Computed values

- B1 lutetium(III) nitride, T/K = 300: r²SCAN frequency below which heat is carried in 100 nm grains (50%) 130 cm-1, frequency below which heat is carried in 100 nm grains (90%) 378 cm-1
- rock-salt SrTe in Fm-3m, at 300 K: r2SCAN+rVV10 frequency below which heat is carried in 100 nm grains (50%) 69 cm-1, frequency below which heat is carried in 100 nm grains (90%) 105 cm-1
- AgMn₃O₈ in C2/m, #12, T/K = 600: r2SCAN+U frequency below which heat is carried in 100 nm grains (50%) 69 cm-1, frequency below which heat is carried in 100 nm grains (90%) 240 cm-1
- Pd₂₅Ge₉ in P3̄, #147, T/K = 300: r²SCAN frequency below which heat is carried in 100 nm grains (50%) 36 cm-1, frequency below which heat is carried in 100 nm grains (90%) 130 cm-1
- beta-Li3PO4 in Pmn21, at 600 K: r²SCAN frequency below which heat is carried in 100 nm grains (50%) 110 cm-1, frequency below which heat is carried in 100 nm grains (90%) 228 cm-1
- NiInTeO₆ in P4₂nm, #102, T/K = 300: r2SCAN+U frequency below which heat is carried in 100 nm grains (50%) 96 cm-1, frequency below which heat is carried in 100 nm grains (90%) 231 cm-1
- MgSbAsO₆ in P3̄1c, #163, T/K = 300: r²SCAN frequency below which heat is carried in 100 nm grains (50%) 115 cm-1, frequency below which heat is carried in 100 nm grains (90%) 297 cm-1
- Gd₂NBr₃ in P1̄, #2, T/K = 600: r2SCAN+rVV10 frequency below which heat is carried in 100 nm grains (50%) 31 cm-1, frequency below which heat is carried in 100 nm grains (90%) 484 cm-1